CaSr5Se6 [C2/m] was studied in r²SCAN+rVV10, where its band gap pressure coefficient equals -45.1 meV/GPa, its computed band gap volume deformation potential equals 2.15 eV, its computed rate of change of the minimum vertical gap with the natural logarithm of volume equals 1.43 eV and its incompressibility K equals 47.7 GPa.
Within r²SCAN, VFe4Ga [Cmmm] is found to have a real part of the dielectric constant at a wavelength of 633 nm of 4.9 and an imaginary dielectric function ε2(633 nm) of 25.
Within r²SCAN shifted to the HSE06 gap, K3PrDy2O6 [C2/m] is found to have an index of refraction at 589 nm for light polarized perpendicular to the ab-plane of 1.79, a refractive index along the a axis at 589 nm of 1.88 and a b-axis refractive index at 589 nm of 1.88.
CuLaBaTe3 [Pnma] was studied in r²SCAN+rVV10, where its computed smallest valence-to-conduction band separation at the same k-point equals 1.00 eV and its computed SOC-corrected band gap equals 0.82 eV.
ZnRh9Mn2 [P4/mmm] was studied in r²SCAN, where its average QTAIM charge of Mn equals 0.92 e, its average QTAIM charge of Rh equals -0.26 e and its average QTAIM charge of Zn equals 0.54 e.
Within r²SCAN+U shifted to the HSE06 gap, Na2GaCrF8 [Cmmm] is found to have a direct absorption onset at α = 1 μm⁻¹ of 7.48 eV, a computed optical absorption onset relative to Eg of 2.26 eV, a direct absorption onset at α = 10 μm⁻¹ of 7.66 eV, a direct absorption coefficient at 589 nm of 0.00 per μm and a η_max of an ideal 0.5 μm thick solar cell (direct transitions only) of 0.0 %.
TaCa2N3 [C2/c] was studied in PET-OMat-S+D3(BJ) (machine-learned potential), where its volume equals 15 Å³/atom.
Ce2Br3Cl2 [C2/m] was studied in r²SCAN+U, where its magnetic moment per atom equals 0.0 μB per atom.
Within r²SCAN, MnFe3Co4 [Im-3m] is found to have an average QTAIM charge of Mn of 0.46 e, an average QTAIM charge of Fe of 0.27 e and an average QTAIM charge of Co of -0.31 e.
Within r²SCAN+rVV10+SOC, ScGa4AlSb6 [P3m1] is found to have an enthalpy of formation of -0.3 eV/atom.
hexagonal InFeO3 was studied in Meep, on r²SCAN+U with the gap of HSE06, where its polarization extinction ratio (PER) of the wire grid at 365 nm equals 1.6 dB and its wire-grid transmittance T at λ = 365 nm equals 93 %.
The (11-20) surface of GaBiTeO6 [P312] (top layer a half-occupied layer of O, then a half-occupied layer of O and O, from the bulk band edges) was studied in r²SCAN, where its surface electron affinity equals 3.9 eV.
Ni2ZnSi2 [P-3m1] was studied in r²SCAN, where its elastic stiffness constant C11 equals 260 GPa, its elastic stiffness constant C12 equals 103 GPa, its elastic stiffness constant C13 equals 110 GPa, its elastic stiffness constant C33 equals 392 GPa, its elastic stiffness constant C44 equals 62.9 GPa and its elastic stiffness constant C14 equals -5.6 GPa.
The Sb_Sn defect in SnZnAg2S4 [I-4] was studied in HSE, where its (+1/0) defect level above the top of the valence band equals 1.19 eV, its (+1/0) defect level below the bottom of the conduction band equals 0.44 eV, its (0/−1) defect level above the top of the valence band equals 1.58 eV and its (0/−1) defect level below the bottom of the conduction band equals 0.05 eV.
Within r²SCAN, Ru5MnNb4 [C2/m] is found to have a volume of 15 Å³/atom.
TaAgRb2S4 [Fddd] was studied in r²SCAN+rVV10, where its mean energy of the filled sulfur 3p states measured from the valence band edge equals -2.02 eV.
The Sn_Si defect in Mn5Si3 [P6_3/mcm] (1 in 12) was studied in PBEsol+DMFT, where its max. long-lived d moment (PM state) equals 3.004 μ_B and its maximum instantaneous local moment of a d shell equals 3.286 μ_B.
Within PBEsol+SOC, Fe2AlSi [Fm-3m] is found to have a D(E) averaged from about 0.2 eV below to about 0.2 eV above EF of 0.837 states/eV per atom.
RhLaN3 [Cmmm] was studied in r²SCAN, where its G-modulus equals 52.3 GPa, its tensile modulus equals 136 GPa, its Poisson's ratio (μ) equals 0.30, its density ρ equals 6.72 g cm⁻³, its incompressibility K equals 111 GPa and its universal anisotropy equals 1.4.
Within r²SCAN, In4Ag2Cu [C2/m] is found to have an elastic stiffness constant C44 of 22.0 GPa, an elastic stiffness constant C55 of 27.0 GPa, an elastic stiffness constant C66 of 19.5 GPa, an elastic stiffness constant C15 of -4.7 GPa, an elastic stiffness constant C25 of -1.2 GPa and an elastic stiffness constant C35 of -5.8 GPa.
wolframite-type NbGaO4 was studied in WC (remark: doubtful: it includes the strain energy of another functional's geometry), where its enthalpy of formation equals -2.5 eV/atom.
Sn2Zn2As3P [C2] was studied in r²SCAN+rVV10, where its B0 equals 68 GPa.
A neutral Cu vacancy (site 2 of 2) in CaPd6Cu6 [C2/m] (26-atom cell, from the pure elements) was studied in r²SCAN, where its E_f equals 1.3 eV.
Within r²SCAN+U, NpKRbO4 [I4mm] is found to have a hull distance of 4 meV atom⁻¹ and a density ρ of 5.58 g cm⁻³.